Simulation summary

Formula & Symmetry & Method & Result \\
\hline
monoclinic Pd$_{8}$Ge$_{2}$Si & C2/m & r²SCAN & palladium 4d occupation number per atom 9.3; band center ε_4d − E$_{F}$ of occupied Pd states -3.11 eV; germanium 4s occupation number per atom 1.4; band center ε_4s − E$_{F}$ of occupied Ge states -9.50 eV; germanium 4p occupation number per atom 2.7; band center ε_4p − E$_{F}$ of occupied Ge states -4.36 eV \\
CaLa2MgRu & P4/mmm & r²SCAN & lanthanum 5d occupation number per atom 2.4; band center ε_5d − E$_{F}$ of occupied La states -1.63 eV; lanthanum 4f occupation number per atom 0.2; band center ε_4f − E$_{F}$ of occupied La states -1.44 eV; ruthenium 4d occupation number per atom 7.5; band center ε_4d − E$_{F}$ of occupied Ru states -2.19 eV \\
orthorhombic Ca$_{5}$La & Amm2 & r²SCAN & lanthanum 5d occupation number per atom 2.8; band center ε_5d − E$_{F}$ of occupied La states -0.77 eV; lanthanum 4f occupation number per atom 0.1; band center ε_4f − E$_{F}$ of occupied La states -0.57 eV \\
tetragonal CuInGeSe$_{4}$ & I$\bar{4}$ & r2SCAN+rVV10 & copper 3d occupation number per atom 9.8; occupied Cu 3d band centre relative to the VBM -1.59 eV; indium 5s occupation number per atom 1.0; occupied In 5s band centre relative to the VBM -6.40 eV; indium 5p occupation number per atom 1.6; germanium 4s occupation number per atom 1.3 \\
cubic TiCu$_{4}$Sn & F$\bar{4}$3m & r²SCAN & titanium 3d occupation number per atom 3.0; band center ε_3d − E$_{F}$ of occupied Ti states -1.66 eV; copper 3d occupation number per atom 9.8; band center ε_3d − E$_{F}$ of occupied Cu states -3.52 eV; tin 5s occupation number per atom 1.4; band center ε_5s − E$_{F}$ of occupied Sn states -8.48 eV \\
tetragonal YbGa$_{6}$ & P4/nbm & r²SCAN & gallium 4p occupation number per atom 2.0; band center ε_4p − E$_{F}$ of occupied Ga states -3.73 eV \\
AgMnF6 & I4/mmm & r2SCAN+U & silver 4d occupation number per atom 9.1; occupied Ag 4d band centre relative to the VBM -2.44 eV; manganese 3d occupation number per atom 4.6; occupied Mn 3d band centre relative to the VBM -4.12 eV; fluorine 2p occupation number per atom 5.6; occupied F 2p band centre relative to the VBM -2.86 eV \\
monoclinic Sr$_{2}$Pt$_{5}$B$_{4}$ & C2/m & r²SCAN & platinum 5d occupation number per atom 8.9; band center ε_5d − E$_{F}$ of occupied Pt states -3.68 eV; boron 2p occupation number per atom 2.7; band center ε_2p − E$_{F}$ of occupied B states -4.79 eV \\
tetragonal YTi$_{4}$Co$_{5}$ & P4/mmm & r²SCAN & yttrium 4d occupation number per atom 2.4; band center ε_4d − E$_{F}$ of occupied Y states -2.16 eV; titanium 3d occupation number per atom 2.9; band center ε_3d − E$_{F}$ of occupied Ti states -2.29 eV; cobalt 3d occupation number per atom 7.8; band center ε_3d − E$_{F}$ of occupied Co states -2.46 eV \\
tetragonal CaNi$_{2}$Sn$_{2}$ & I4/mmm & r²SCAN & nickel 3d occupation number per atom 9.0; band center ε_3d − E$_{F}$ of occupied Ni states -1.75 eV; tin 5s occupation number per atom 1.5; band center ε_5s − E$_{F}$ of occupied Sn states -7.81 eV; tin 5p occupation number per atom 3.3; band center ε_5p − E$_{F}$ of occupied Sn states -2.94 eV \\
cubic PdSnGe & F$\bar{4}$3m & r²SCAN & palladium 4d occupation number per atom 9.3; band center ε_4d − E$_{F}$ of occupied Pd states -3.93 eV; tin 5s occupation number per atom 1.4; band center ε_5s − E$_{F}$ of occupied Sn states -7.46 eV; tin 5p occupation number per atom 2.3; band center ε_5p − E$_{F}$ of occupied Sn states -3.79 eV \\
monoclinic MgZnAl$_{3}$ & P2$_{1}$/m & r²SCAN & zinc 3d occupation number per atom 9.9; band center ε_3d − E$_{F}$ of occupied Zn states -7.93 eV; aluminum 3p occupation number per atom 2.5; band center ε_3p − E$_{F}$ of occupied Al states -3.92 eV \\
tetragonal Am$_{2}$GeMoO$_{8}$ & I$\bar{4}$ & r²SCAN & americium 6d occupation number per atom 1.1; occupied Am 6d band centre relative to the VBM -4.82 eV; americium 5f occupation number per atom 6.2; occupied Am 5f band centre relative to the VBM -0.64 eV; germanium 4s occupation number per atom 0.6; occupied Ge 4s band centre relative to the VBM -8.00 eV \\
trigonal CsKIrF$_{6}$ & P312 & r²SCAN & cesium 5p occupation number per atom 6.0; occupied Cs 5p band centre relative to the VBM -7.05 eV; potassium 3p occupation number per atom 6.0; occupied K 3p band centre relative to the VBM -12.22 eV; iridium 5d occupation number per atom 6.4; occupied Ir 5d band centre relative to the VBM -3.22 eV \\
monoclinic TlCeP$_{2}$Se$_{6}$ & P2$_{1}$/c & r2SCAN+rVV10 & thallium 6s occupation number per atom 2.0; occupied Tl 6s band centre relative to the VBM -4.34 eV; thallium 6p occupation number per atom 0.9; cerium 5d occupation number per atom 1.7; cerium 4f occupation number per atom 1.2; occupied Ce 4f band centre relative to the VBM -0.15 eV \\
orthorhombic Sc$_{4}$N$_{2}$Te$_{3}$ & Pnma & r²SCAN & scandium 3d occupation number per atom 1.5; occupied Sc 3d band centre relative to the VBM -2.75 eV; nitrogen 2p occupation number per atom 4.2; occupied N 2p band centre relative to the VBM -3.11 eV; tellurium 5s occupation number per atom 1.8; occupied Te 5s band centre relative to the VBM -10.69 eV \\
hexagonal Sc$_{3}$Pd$_{2}$CuAl$_{3}$ & P$\bar{6}$2m & r²SCAN & scandium 3d occupation number per atom 1.8; band center ε_3d − E$_{F}$ of occupied Sc states -2.07 eV; palladium 4d occupation number per atom 9.3; band center ε_4d − E$_{F}$ of occupied Pd states -3.77 eV; copper 3d occupation number per atom 9.7; band center ε_3d − E$_{F}$ of occupied Cu states -3.80 eV \\
orthorhombic Pb$_{3}$O$_{2}$(SO$_{4}$) & Cmcm & r2SCAN+rVV10 & oxygen 2p occupation number per atom 4.9; occupied O 2p band centre relative to the VBM -3.33 eV \\
triclinic Cu$_{2}$MnZr$_{8}$(PO$_{4}$)$_{12}$ & P$\bar{1}$ & r2SCAN+U & copper 3d occupation number per atom 9.7; occupied Cu 3d band centre relative to the VBM -0.48 eV; manganese 3d occupation number per atom 5.1; occupied Mn 3d band centre relative to the VBM -4.28 eV; zirconium 4d occupation number per atom 1.7; occupied Zr 4d band centre relative to the VBM -5.94 eV \\
monoclinic Rb$_{3}$NpS$_{4}$ & P2/c & r2SCAN+rVV10 & rubidium 4p occupation number per atom 6.0; occupied Rb 4p band centre relative to the VBM -10.47 eV; neptunium 6d occupation number per atom 2.6; neptunium 5f occupation number per atom 3.9; occupied Np 5f band centre relative to the VBM -1.05 eV; sulfur 3p occupation number per atom 4.7 \\
hexagonal Ca$_{3}$MoN$_{3}$ & P6$_{3}$/m & r²SCAN & molybdenum 4d occupation number per atom 4.4; band center ε_4d − E$_{F}$ of occupied Mo states -4.51 eV; nitrogen 2p occupation number per atom 4.4; band center ε_2p − E$_{F}$ of occupied N states -4.27 eV \\
triclinic C$_{12}$H$_{9}$ClN$_{2}$O$_{4}$ & P$\bar{1}$ & r2SCAN+rVV10 & nitrogen 2p occupation number per atom 3.4; occupied N 2p band centre relative to the VBM -5.56 eV; chlorine 3p occupation number per atom 1.4; occupied Cl 3p band centre relative to the VBM -7.95 eV \\
Rh2PdInB & P4/mmm & r²SCAN & indium 5p occupation number per atom 1.8; band center ε_5p − E$_{F}$ of occupied In states -3.64 eV; boron 2p occupation number per atom 2.3; band center ε_2p − E$_{F}$ of occupied B states -4.92 eV \\
monoclinic Ca$_{3}$AgAl$_{3}$ & C2/m & r²SCAN & silver 4d occupation number per atom 9.8; band center ε_4d − E$_{F}$ of occupied Ag states -5.30 eV; aluminum 3p occupation number per atom 2.9; band center ε_3p − E$_{F}$ of occupied Al states -1.69 eV \\